We ran DFT (r2SCAN) on Li3LaSe3 (space group R-3, rhombohedral) and found that its energy separation ΔE to the next valence band is 0.00 eV.
When Ca4Pt4Si3 (space group C2/c, monoclinic) is calculated with DFT (r2SCAN), the density of states at the Fermi level is 0.25 per eV per atom.
We ran r2SCAN+rVV10 on InMo6Te6 (space group C2/m, monoclinic) and found that its indium 5s density of states at the Fermi energy per eV per indium atom is 0.49, its indium 5p density of states at the Fermi energy per eV per indium atom is 0.041, its molybdenum 4d density of states at the Fermi energy per eV per molybdenum atom is 0.40, its tellurium 5s density of states at the Fermi energy per eV per tellurium atom is 0.011 and its tellurium 5p density of states at the Fermi energy per eV per tellurium atom is 0.31.
We ran SevenNet-l3i5+D3(BJ) (machine-learned potential) on Cd6S2Te3Se (space group P1, triclinic) and found that its lowest Γ-point phonon frequency excluding acoustic modes (imaginary reported as negative) is 25.75 cm^-1.
We ran DFT (r2SCAN) on Rh4Zn3Ga (space group P4/mmm) and found that its average volume of rhodium atoms by Bader partitioning is 16.1 Å3, its average volume of zinc atoms by Bader partitioning is 10.4 Å3 and its average volume of gallium atoms by Bader partitioning is 10.8 Å3.
We ran DFT (r2SCAN) on Sc2AgIn (space group P4/mmm, tetragonal) and found that its L* value is 75, its a* is 1, its CIELAB b* (+ yellow, − blue) is 6 and its chroma in the CIE L*a*b* colour space is 6.
We ran HSE06+SOC on p-type carriers in Ag3TaTe2Se2 (space group Cmm2, orthorhombic) and found that its (PF/τ)_max (300 K, abs(S) ≥ 100 μV/K) is 2.8 ×10¹⁰ W/(m K² s) and its (PF/τ)_max (600 K, abs(S) ≥ 100 μV/K) is 17 ×10¹⁰ W/(m K² s).
We ran DFT (r2SCAN) on K3Ho2ScO6 (space group C2/m, monoclinic) (remark: 4f levels left out) and found that its convex hull distance ΔE_hull is 11 meV per atom and its crystallographic density D_x is 5.41 g/cm³.
When p-type carriers in CdAlBiTe (space group R3m, rhombohedral) is calculated with r2SCAN+SOC (remark: The undoped crystal's own electrons and holes change the coefficient by 10 μV/K or more up to 10¹⁸ per cm³ at 300 K, up to 10¹⁹ at 600 K and up to 10¹⁹ at 900 K, and the second set's often at heavier doping and lower temperature too. Those values, of which some even have their sign reversed, hang on the gap, and on giving electrons and holes the same relaxation time. r2SCAN can close a real gap. HSE06 gives these bands a gap of 0.08 eV), the (PF/τ)_max (300 K, abs(S) ≥ 100 μV/K) is 1.9 ×10¹⁰ W/(m K² s) and the (PF/τ)_max (600 K, abs(S) ≥ 100 μV/K) is 9.5 ×10¹⁰ W/(m K² s).
We ran r2SCAN+U on Ba3Ti2VO9 (space group C2/m) and found that its 2p-projected electron count per O site in the occupied bands is 5.1 and its mean energy of the filled oxygen 2p states measured from the valence band edge is -2.94 eV.
When MgCdPtO4 (space group Imma, orthorhombic) is calculated with r2SCAN+SOC, the bandgap (r2SCAN, SOC included) is 1.39 eV.
When PtPd (space group P-6m2, hexagonal) is calculated with HSE12, the V/N is 15.0 A^3/atom.
We ran PET-OMat-S (machine-learned potential) on GaAl3N3As (space group Pm) (-0.8% uniaxial strain along [100]) and found that its lowest Γ-point phonon frequency excluding acoustic modes (imaginary reported as negative) is 110.0 cm^-1.
We ran DFT (r2SCAN) on MgBeSi2P4 (space group I-4, tetragonal) and found that its bulk modulus is 88 GPa.
When a (110)-oriented FeCoNi surface (space group P4/mmm, tetragonal) (d_slab = 3.5 Å) is calculated with DFT (PBEsol), the net spin moment is 1.79 μ_B/atom.
We ran r2SCAN+rVV10 on MgZnTeSe (space group R3m) and found that its crystallographic density D_x is 4.51 g/cm³, its energy relative to competing phases is 38 meV per atom and its energy of cohesion is 3.14 eV/atom.
We ran r2SCAN+rVV10 on La4BiPSe2 (space group P2/m, monoclinic) and found that its lanthanum 5d density of states at the Fermi energy per eV per lanthanum atom is 0.64, its lanthanum 4f density of states at the Fermi energy per eV per lanthanum atom is 0.11, its bismuth 6s density of states at the Fermi energy per eV per bismuth atom is 0.001, its bismuth 6p density of states at the Fermi energy per eV per bismuth atom is 0.12, its phosphorus 3p density of states at the Fermi energy per eV per phosphorus atom is 0.063 and its selenium 4p density of states at the Fermi energy per eV per selenium atom is 0.057.
We ran r2SCAN+rVV10 on AgHg2BSe4 (space group I-4, tetragonal) and found that its calculated smallest direct gap is 0.10 eV.
We ran DFT (r2SCAN) on Sr2ZrIr4Ge3 (space group P-4m2, tetragonal) and found that its plasma frequency ω_p is 3.02 eV, its v_F,rms is 3.79 ×10⁵ m/s, its interconnect figure of merit ρλ is 21.6 ×10⁻¹⁶ Ω m², its lowest plasma frequency ω_p is 2.14 eV, its largest principal plasma frequency is 3.37 eV and its figure of merit ρλ along the optimal transport axis is 17.2 ×10⁻¹⁶ Ω m².
When Zn9Al2Ga (space group P-1, triclinic) is calculated with PET-OMat-S (machine-learned potential), the bulk modulus is 61 GPa.
We ran r2SCAN+rVV10 on FrCmSe2 (space group R-3m, rhombohedral) and found that its electron effective mass m_n* (density of states) is 0.87 m₀, its effective density of states at the conduction band edge at room temperature is 2e+19 cm⁻³, its CB1–CB2 separation within the CBM spin channel is 0.30 eV, its m_h* is 0.91 m₀, its hole density-of-states effective mass is 1.5 m₀ and its effective density of states in the valence band at room temperature is 4.8e+19 cm⁻³.
When CuO (space group P4_2/mmc, tetragonal) is calculated with DFT (r2SCAN), the average frequency weighted by the Cu partial VDOS is 216 cm^-1 and the average frequency weighted by the O partial VDOS is 449 cm^-1.
When CsNa2I3 (space group Immm, orthorhombic) is calculated with r2SCAN+rVV10 shifted to the HSE06 gap, the n(0) is 1.76, the high-frequency relative permittivity is 3.11, the n at 589 nm is 1.81, the Δn(λ → ∞) is 0.016, the birefringence (λ = 589 nm) is 0.018 and the Abbe number V_d is 26.
When amorphous Sb22Ge20Se58 is calculated with r2SCAN+rVV10 (remark: a learned potential made the glass; this method failed its lab check; its conductivities tend to be low), the thermal conductivity at 100 K from Allen-Feldman theory is 0.144 W/(m K), the thermal conductivity at 150 K from Allen-Feldman theory is 0.153 W/(m K), the thermal conductivity at 200 K from Allen-Feldman theory is 0.156 W/(m K), the thermal conductivity at 250 K from Allen-Feldman theory is 0.158 W/(m K), the thermal conductivity at 400 K from Allen-Feldman theory is 0.160 W/(m K) and the thermal conductivity at 500 K from Allen-Feldman theory is 0.161 W/(m K).